Crystal; Symmetry; Theory; Result
triclinic MgNb₄VO₁₂; P1, No. 1; r2SCAN+U; "Nb 4d electron count per atom (filled states) 2.5; centre of gravity of the occupied Nb 4d states with respect to the top of the valence band -5.87 eV; V 3d electron count per atom (filled states) 3.4; centre of gravity of the occupied V 3d states with respect to the top of the valence band -1.37 eV; O 2p electron count per atom (filled states) 4.9; centre of gravity of the occupied O 2p states with respect to the top of the valence band -4.61 eV"
rhombohedral Sr₃Fe₂O₈; R3̄m, No. 166; r2SCAN+U; "Fe 3d electron count per atom (filled states) 5.7; centre of gravity of the occupied Fe 3d states with respect to the top of the valence band -5.39 eV; O 2p electron count per atom (filled states) 5.0; centre of gravity of the occupied O 2p states with respect to the top of the valence band -2.95 eV"
monoclinic NaLiSnAs₂; C2/m, No. 12; r2SCAN+rVV10; "Sn 5s electron count per atom (filled states) 1.3; centre of gravity of the occupied Sn 5s states with respect to the top of the valence band -7.81 eV; Sn 5p electron count per atom (filled states) 2.3; As 4s electron count per atom (filled states) 1.7; centre of gravity of the occupied As 4s states with respect to the top of the valence band -10.19 eV; As 4p electron count per atom (filled states) 4.1"
orthorhombic Mg₂FeIrGe₂; Ibam, No. 72; r2SCAN; "Fe 3d electron count per atom (filled states) 6.8; band center ε_3d − EF of occupied Fe states -3.01 eV; Ir 5d electron count per atom (filled states) 8.3; band center ε_5d − EF of occupied Ir states -3.42 eV; Ge 4s electron count per atom (filled states) 1.6; band center ε_4s − EF of occupied Ge states -9.38 eV"
hexagonal LaRh₃Pd₂; P6/mmm, No. 191; r2SCAN; "Pd 4d electron count per atom (filled states) 9.2; band center ε_4d − EF of occupied Pd states -3.17 eV"
monoclinic C₁₁H₁₂NO₅P; P2₁, No. 4; r2SCAN+rVV10; "O 2p electron count per atom (filled states) 4.6; centre of gravity of the occupied O 2p states with respect to the top of the valence band -3.54 eV; N 2p electron count per atom (filled states) 3.6; centre of gravity of the occupied N 2p states with respect to the top of the valence band -2.81 eV"
Y2Fe2RhIr2B4; Fmmm; r2SCAN; "Y 4d electron count per atom (filled states) 1.9; band center ε_4d − EF of occupied Y states -3.01 eV; Fe 3d electron count per atom (filled states) 6.9; band center ε_3d − EF of occupied Fe states -1.88 eV; Rh 4d electron count per atom (filled states) 8.2; band center ε_4d − EF of occupied Rh states -3.14 eV"
orthorhombic Sc₆Cu₂In; Immm, No. 71; r2SCAN; "In 5p electron count per atom (filled states) 3.0; band center ε_5p − EF of occupied In states -2.04 eV"
Zr2CoP; P21/m; r2SCAN; "Zr 4d electron count per atom (filled states) 3.1; band center ε_4d − EF of occupied Zr states -2.10 eV; Co 3d electron count per atom (filled states) 7.9; band center ε_3d − EF of occupied Co states -1.91 eV; P 3p electron count per atom (filled states) 3.8; band center ε_3p − EF of occupied P states -4.23 eV"
monoclinic NdCl₃·6H₂O; P2/c, No. 13; r2SCAN+rVV10; "Nd 5d electron count per atom (filled states) 1.1; centre of gravity of the occupied Nd 5d states with respect to the top of the valence band -2.69 eV; O 2p electron count per atom (filled states) 5.0; centre of gravity of the occupied O 2p states with respect to the top of the valence band -3.47 eV; H 1s electron count per atom (filled states) 0.4; centre of gravity of the occupied H 1s states with respect to the top of the valence band -6.16 eV"
triclinic MgFeV(P₂O₇)₂; P1, No. 1; r2SCAN+U; "O 2p electron count per atom (filled states) 5.1; centre of gravity of the occupied O 2p states with respect to the top of the valence band -4.45 eV"
monoclinic HfTi₂Se₄; C2/m, No. 12; r2SCAN; "Hf 5d electron count per atom (filled states) 2.8; Ti 3d electron count per atom (filled states) 2.9; band center ε_3d − EF of occupied Ti states -2.21 eV; Se 4p electron count per atom (filled states) 4.6; band center ε_4p − EF of occupied Se states -4.26 eV"